First-principles data

With r2SCAN+SOC, we obtain for the (110) surface of Zr2Ru3PdSi3 (Amm2) (3.5 Å film) a vacuum work function of 4.0 eV.

With r²SCAN, we obtain for the (11-20) CoGaZr surface (P-62m, #189) (top layer a half layer of Ga, then 2 Ga) a vacuum work function of 4.3 eV.

With r²SCAN, we obtain for the (1 0 1) facet of TmPt2Si (Pnma) a vacuum work function of 3.3 eV.

Calculations on the (101) surface of SrPdGe3 (I4mm) (ending in Ge over Pd) with r²SCAN yield a vacuum work function of 4.7 eV.